When an interstitial C atom in hexagonal GST147 is calculated with r2SCAN+rVV10, against HSE06's band edges, the depth of the donor charge transition level from the CBM is 0.49 eV and the distance of the deepest charge transition level from the closer band edge is 0.01 eV.
We ran DFT-r2SCAN on BaIn$_{2}$RhZn [P4/mmm, no. 123] and found that its magnetic polarization J is 0.029 T and its degree of spin polarisation at the Fermi energy is -10 %.
When Ba$_{6}$Mg$_{23}$ [Fm-3m, no. 225] is calculated with DFT-r2SCAN, the density is 2.61 g/cm3, the formation energy ΔE$_{cp}$ relative to the most competing phases is -3 meV/atom, the cohesive energy E$_{c}$ is 1.86 eV atom⁻¹ and the DOS at the Fermi level is 0.63 per eV per atom.
When Ca$_{2}$GeNi$_{4}$Sb$_{3}$ [P-4m2, no. 115] is calculated with DFT-r2SCAN, the imaginary part of the interband dielectric function at 0.5 eV is 59, the imaginary part of the interband dielectric function at 0.75 eV is 29, the imaginary part of the interband dielectric function at 1 eV is 28, the imaginary part of the interband dielectric function at 1.25 eV is 18, the imaginary part of the interband dielectric function at 1.5 eV is 13 and the imaginary part of the interband dielectric function at 2 eV is 9.0.
When a (111)-oriented GeHf surface [Fm-3m, no. 225] (outermost layer a half-occupied layer of Ge, subsurface Hf) is calculated with DFT-r2SCAN, the surface energy is 2.45 J/m^2.
We ran r2SCAN+U on Cl$_{4}$F$_{2}$K$_{2}$Pu [P-1, no. 2] and found that its V/N is 25.8 A^3/atom.
When Ag$_{4}$Sb [I4/m, no. 87] is calculated with DFT-r2SCAN, the number of 4d electrons per silver atom in filled states is 9.9, the band center ε_4d − E$_{F}$ of occupied Ag states is -4.98 eV, the number of 5s electrons per antimony atom in filled states is 1.8, the band center ε_5s − E$_{F}$ of occupied Sb states is -9.53 eV, the number of 5p electrons per antimony atom in filled states is 3.9 and the band center ε_5p − E$_{F}$ of occupied Sb states is -3.61 eV.
We ran PET-OMAD-S (machine-learned potential) on a neutral Hf interstitial in Hf2Nb2C3 [P-1] (35-atom cell, from the pure elements) and found that its defect formation energy is 6.39 eV.
When Al$_{5}$CuTe$_{8}$ [P-42m, no. 111] is calculated with AMSET without the carriers' screening of phonons (r2SCAN's bands fitted to HSE06's, with spin-orbit coupling), the p-type Seebeck coefficient S (10¹⁹ cm⁻³, 600 K, AMSET) is 529 μV K⁻¹, the polar optical phonon scattering rate of holes in the pure crystal at 600 K is 127.5 per ps, the fraction of hole scattering due to polar phonons in the pure crystal at 600 K is 80 % and the AMSET electrical conductivity at 600 K for a hole concentration of 10¹⁹ cm⁻³ is 16 S/cm.
We ran r2SCAN+U on Cr$_{2}$O$_{6}$ScV [R3, no. 146] and found that its stiffness matrix element C$_{15}$ is 3.6 GPa.
When BaGeAs2 [I-42d] (at 300 K) is calculated with r2SCAN+rVV10, the lattice contribution to the thermal conductivity is 0.82 W/m-K, the isotope-pure lattice thermal conductivity (LTC) is 0.82 W/m-K, the lattice thermal conductivity at a grain size of 100 nm is 0.69 W/m-K, the thermal diffusivity due to phonons is 0.58 mm²/s, the isochoric volumetric heat capacity is 1.42 MJ/(m³ K) and the heat-capacity-weighted relative anharmonic linewidth (% of phonon frequency) is 4.0.
We ran DFT-r2SCAN on CuHf$_{2}$Rh [P4/mmm, no. 123] and found that its formation enthalpy is -0.49 eV atom⁻¹.